DFT results

According to r2SCAN + SOC, p-type transport in GaZn2AgTe4 (space group I-42m) has a maximum power factor per unit relaxation time (PF/τ) at 300 K of 5.6 ×10¹⁰ W/(m K² s), a maximum power factor per unit relaxation time (PF/τ) at 600 K of 17 ×10¹⁰ W/(m K² s) and a maximum power factor per unit relaxation time (PF/τ) at 900 K of 32 ×10¹⁰ W/(m K² s).
According to HSE06 + SOC, p-type transport in ZnCu2SiTe2S2 (space group C2) has a (S²σ/τ)_max at T = 300 K subject to abs(S) ≥ 100 μV/K of 10 ×10¹⁰ W/(m K² s).
At the HSE06 + SOC level, p-type transport in Mg2Si2As3P (space group C2) shows a maximum power factor per unit relaxation time (PF/τ) at 300 K of 18 ×10¹⁰ W/(m K² s), a maximum power factor per unit relaxation time (PF/τ) at 600 K of 43 ×10¹⁰ W/(m K² s) and a maximum power factor per unit relaxation time (PF/τ) at 900 K of 59 ×10¹⁰ W/(m K² s).
According to HSE06 + SOC, electrons in BiInSe2 (space group C2/m) has a maximum power factor per unit relaxation time (PF/τ) at 300 K of 1.8 ×10¹⁰ W/(m K² s), a maximum power factor per unit relaxation time (PF/τ) at 600 K of 6.0 ×10¹⁰ W/(m K² s) and a maximum power factor per unit relaxation time (PF/τ) at 900 K of 11 ×10¹⁰ W/(m K² s).
According to r2SCAN + SOC, p-type transport in Cd2OS (space group I-42d) (remark: The undoped crystal's own electrons and holes change the coefficient by 10 μV/K or more up to 10¹⁸ per cm³ at 600 K and up to 10¹⁹ at 900 K, and the second set's often at heavier doping and lower temperature too. Those values, of which some even have their sign reversed, hang on the gap, and on giving electrons and holes the same relaxation time. r2SCAN usually makes a gap too narrow. HSE06 gives these bands a gap of 1.33 eV) has a (S²σ/τ)_max at T = 300 K subject to abs(S) ≥ 100 μV/K of 11 ×10¹⁰ W/(m K² s).
According to r2SCAN + SOC, n-type carriers in In2O3 (space group Pbcn) has a maximum power factor per unit relaxation time (PF/τ) at 300 K of 1.7 ×10¹⁰ W/(m K² s), a maximum power factor per unit relaxation time (PF/τ) at 600 K of 4.7 ×10¹⁰ W/(m K² s) and a maximum power factor per unit relaxation time (PF/τ) at 900 K of 8.6 ×10¹⁰ W/(m K² s).
At the HSE06 + SOC level, n-type carriers in Ta2ZnN4 (space group Fd-3m) shows a maximum power factor per unit relaxation time (PF/τ) at 300 K of 4.0 ×10¹⁰ W/(m K² s), a maximum power factor per unit relaxation time (PF/τ) at 600 K of 11 ×10¹⁰ W/(m K² s) and a maximum power factor per unit relaxation time (PF/τ) at 900 K of 20 ×10¹⁰ W/(m K² s).
According to HSE06 + SOC, electrons in YScWO6 (space group P-31c) has a maximum power factor per unit relaxation time (PF/τ) at 300 K of 11 ×10¹⁰ W/(m K² s), a maximum power factor per unit relaxation time (PF/τ) at 600 K of 13 ×10¹⁰ W/(m K² s) and a maximum power factor per unit relaxation time (PF/τ) at 900 K of 12 ×10¹⁰ W/(m K² s).